First-principles data

We ran r2SCAN+rVV10 on Tl3TbBi2Se6 in C2/m and found that its formation energy is -0.87 eV/atom.
We ran r2SCAN+rVV10 on CsTa4S8 in R-3m and found that its plasma frequency is 3.69 eV, its rms Fermi velocity is 4.80 ×10⁵ m/s, its resistivity times mean free path is 19.2 ×10⁻¹⁶ Ω m², its lowest plasma frequency is 0.41 eV, its highest plasma frequency is 4.50 eV and its resistivity times mean free path along best axis is 12.9 ×10⁻¹⁶ Ω m².
We ran TM on SnBr2O3S2 in P3121 and found that its hole mass (harmonic mean over directions) is 1.098 m_e.
We ran r²SCAN on NbO2 in P-1 and found that its interband ε2 (3 eV) is 1.7 and its interband ε2 (5 eV) is 4.4.
When an atomically thin sheet of TiS2I2 in C2/m (3 layers) is calculated with HSE06+D3, the cleavage energy is 0.16 J/m2.
When Pd3Pt4Al in I4/mmm is calculated with r²SCAN, the hydrostatic bulk modulus is 224 GPa.
When FeAl5 in Pmma is calculated with r²SCAN, the elastic constant (C44) is 37.6 GPa, the elastic constant (C55) is 65.8 GPa and the elastic constant (C66) is 95.4 GPa.
We ran PET-MAD-S 1.6 (machine-learned potential) on Ga2Al2AsSb3 in P3m1 (-2% biaxial strain in the (11-20) plane) and found that its lowest optical phonon at the zone centre (negative if imaginary) is 39.89 cm⁻¹.
We ran r2SCAN+rVV10 on CsHo2Ag3Te5 in Cmcm and found that its bulk modulus is 39 GPa.
When SrMnF6 in R-3m is calculated with r2SCAN+U, the bulk modulus is 68 GPa.
When TiAgSn in F-43m is calculated with rev-vdW-DF2 (remark: not the ground state), the density of states within about 0.2 eV of the Fermi level is 1.414 states/eV per atom, the mean Fermi velocity is 1.659 10⁵ m/s, the spin polarisation near the Fermi level is 60.69 % and the largest spin moment on one atom is 0.504 μB.
We ran r2SCAN+U on Ca2TiWO6 in P21/c and found that its density is 5.83 g/cm³ and its energy above competing phases is 51 meV/atom.
When ScTi3Co4 in P4/mmm is calculated with r²SCAN, the field gradient Vzz (Sc) is 0.03 ×10²¹ V/m², the field gradient Vzz (Co) is 0.45 ×10²¹ V/m², the field gradient's asymmetry (Co) is 0.71, the quadrupole coupling size (Co) is 4.57 MHz and the highest NQR line (Co) is 0.927 MHz.
We ran r²SCAN on BaSiN2 in Cmce and found that its electronic permittivity is 4.90, its ionic permittivity is 10.3, its refractive index is 2.21, its birefringence is 0.067, its reflectance below the gap is 0.143 and its electronic polarisability is 8.23 Å³ per formula unit.
We ran r²SCAN on LaY5In6 in Immm and found that its plasma energy is 3.3 eV, its root mean square Fermi speed is 0.50 ×10⁶ m/s, its states of both spins at Fermi level is 0.46 per eV per atom, its electron phonon coupling lambda is 0.28, its transport electron phonon coupling is 0.38 and its phonon energy below which half of the transport coupling lies is 8.1 meV.
We ran HSE06 with spin–orbit coupling on valence-band holes in BaIr4S8 in C2/m and found that its Seebeck coefficient at 600 K (doping 1e+18 per cm³) is 719 μV/K, its Seebeck coefficient at 600 K (doping 1e+19 per cm³) is 521 μV/K, its Seebeck coefficient at 600 K (doping 1e+20 per cm³) is 326 μV/K and its Seebeck coefficient at 600 K (doping 1e+21 per cm³) is 146 μV/K.
We ran HSE06 with spin–orbit coupling on valence-band holes in strontium magnesium pyrophosphate in P21/c (remark: The holes are so heavy that they may hop rather than move in bands, which the calculation assumes) and found that its Seebeck coefficient at 600 K (doping 1e+18 per cm³) is 809 μV/K, its Seebeck coefficient at 600 K (doping 1e+19 per cm³) is 610 μV/K, its Seebeck coefficient at 600 K (doping 1e+20 per cm³) is 412 μV/K and its Seebeck coefficient at 600 K (doping 1e+21 per cm³) is 211 μV/K.
When amorphous Nb0.8Sr0.2O1.6N0.4 on GaN is calculated with dielectric-dependent PBE0 (remark: a learned potential made the glass), the computed insulator gap is 4.072 eV.
We ran r²SCAN on AgGeF6 in P-1 (at 300 K) and found that its frequency below which heat is carried (50%) is 46 cm-1 and its frequency below which heat is carried (90%) is 211 cm-1.
We ran r²SCAN on MgLaCuAu in R3m (on the lattice of MgLaPtAu) and found that its mean distance to the nearest neighbour is 2.783 Å and its mean distance from the Cu site to its 10 nearest neighbours is 2.959 Å.
We ran r²SCAN on the 193Ir nuclear gamma resonance (NGR) spectrum of ScIrIn2 in Cmcm and found that its isomer shift against Ir metal (Ir) is 0.46 mm/s.
We ran HSE06 on BaPdS2O6 in C2/c and found that its computed smallest direct gap is 3.379 eV.
We ran HSE06 on MgNiCrO(PO4)2 in Pnma and found that its sizes of the largest moments within atomic spheres (Ni) is 1.73 μB, its sizes of the largest moments within atomic spheres (Cr) is 1.67 μB and its sizes of the largest moments within atomic spheres (O) is 0.24 μB.
When Ta2Ti3C2N3 in P-6m2 is calculated with r²SCAN, the formation energy is -1.03 eV/atom.
We ran r²SCAN on Pd3PtB2 in Pm and found that its interband ε2 (3 eV) is 12 and its interband ε2 (5 eV) is 11.
We ran HSE06 on P substituting for Te in NiTe in R3m (1 in 15) and found that its density of states within about 0.4 eV of the Fermi level is 0.332 states/eV per atom.
We ran r2SCAN+U on Ti3VSb2(PO4)6 in R3 and found that its bulk over shear modulus is 1.66, its longitudinal sound speed is 6.11 km/s, its transverse sound speed is 3.53 km/s, its mean sound speed is 3.92 km/s, its Debye temperature is 492 K and its minimum lattice thermal conductivity is 1.3 W/(m K).
We ran HSE06 on MgTeO4 in P2/c and found that its computed band gap is 3.62 eV.
We ran r²SCAN on Sr10Ca in C2/m and found that its formation energy is 0.01 eV/atom.
When an atomically thin sheet of neptunyl fluoride in R-3m (1 layer) is calculated with HSE06, the magnetic moment is 0.20 μB/atom.
When ZrPdPtIn in F-43m is calculated with r²SCAN (remark: metallic, and in good metals electrons carry most of the heat), the bulk over shear modulus is 5.15, the longitudinal sound speed is 4.20 km/s, the transverse sound speed is 1.65 km/s, the mean sound speed is 1.87 km/s, the Debye temperature is 213 K and the minimum lattice thermal conductivity is 0.61 W/(m K).
We ran r2SCAN+rVV10 shifted to the HSE06 gap on RbCaNbS4 in P21/m and found that its onset of direct absorption at 1 per μm is 3.30 eV, its computed onset above band gap is 0.34 eV, its onset of direct absorption at 10 per μm is 3.43 eV, its direct absorption at 589 nm is 0.00 per μm and its efficiency of an ideal solar cell 0.5 μm thick by direct absorption is 2.3 %.